First-principles data

[PET-OMat-S+D3(BJ) (machine-learned potential)] HgF (I4/mmm, no. 139): unit cell volume (8 atoms) = 152.7 Å³, volume per atom = 19.08 Å³